Simulation summary

When monoclinic PtSnZr2S8 in No. 12 is calculated with PBE, the unit cell volume (Z = 2) is 558.1 Å³ and the volume per atom is 23.26 Å³. When cubic V4MgS8 in No. 216 is calculated with r²SCAN, the unit cell volume is 961.2 Å³ and the number of atoms in the cell is 52. When InMnGaBr6 in P312 is calculated with MS2, the unit cell volume (Z = 1) is 286.7 Å³. We ran PBE on hexagonal BiGaMn6 in No. 187 and found that its unit cell volume is 108.6 Å³ and its number of formula units Z is 1.